First-principles data

When SrCaSn2O6 [Imm2] is calculated with PBEsol, the lowest ω_opt(Γ) (< 0 if imaginary) is -47.35 cm-1, the ⟨ε_∞⟩ is 4.379 and the static refractive index n(0) averaged over directions is 2.093.
When Li(NH3)B3H8 [Cc] is calculated with r2SCAN+rVV10, the shear modulus G is 4.2 GPa, the Young's modulus (Y) is 11.1 GPa, the Poisson's ratio (μ) is 0.32, the ρ is 0.80 g/cm3, the bulk modulus of elasticity is 10.1 GPa and the A^U is 0.98.
When the N_{O}-N_{O} associate in rutile tin dioxide is calculated with r2SCAN, the metastable E(2+/+) - E_VBM is 1.26 eV and the metastable E(+/0) - E_VBM is 0.68 eV.
When O on P's site next to a vacancy of In in zinc-blende InP [F-43m] is calculated with HSE06 (remark: O_P–v_In(+2) can rearrange into a lower defect; O_P–v_In can rearrange into a lower defect; the host may rearrange around O_P–v_In(+2)), the defect magnetic moment μ in the q = +2 state is 0 μB.
When TlNdTe2 [R-3m] is calculated with r2SCAN+rVV10, the B_0 is 34 GPa.
We ran r2SCAN+rVV10 on ScTiO [P4/nmm] and found that its atomic volume is 13.2 Å3/atom.
When barium hexahydroxocuprate(II) [P21/c] is calculated with HSE06, the maximum absolute site-projected moment within Cu spheres is 0.74 μB.
When the Si_{i} defect in h-boron nitride [P63/mmc] is calculated with HSE06, the E(2+/+) - E_VBM is 1.99 eV, the E_CBM - E(2+/+) is 3.53 eV, the E(+/0) - E_VBM is 2.66 eV, the E_CBM - E(+/0) is 2.86 eV, the E(0/-) - E_VBM is 3.80 eV and the E_CBM - E(0/-) is 1.72 eV.
We ran r2SCAN on Y2RhGa2 [C2/m] and found that its 4d-projected local density of states at the Fermi level per eV per yttrium atom is 0.53, its 4d-projected local density of states at the Fermi level per eV per rhodium atom is 0.29, its 4s-projected local density of states at the Fermi level per eV per gallium atom is 0.019 and its 4p-projected local density of states at the Fermi level per eV per gallium atom is 0.38.
When CaInCl3 [R3m] is calculated with SCAN, the theoretical bandgap energy is 4.24 eV.
When CsAu3Se2 [C2/m] is calculated with PET-MAD-S 1.6 (machine-learned potential), the Voigt–Reuss–Hill shear modulus is 4.09 GPa, the Hill-averaged Young's modulus is 11.13 GPa, the Poisson's ratio (Hill) is 0.360, the v_L (polycrystal) is 1.530 km/s, the polycrystalline transverse sound velocity is 0.715 km/s and the Debye temperature from elastic constants is 76.72 K.
We ran r2SCAN on Li6TeO6 [R-3] and found that its formation energy per atom is -1.96 eV atom⁻¹.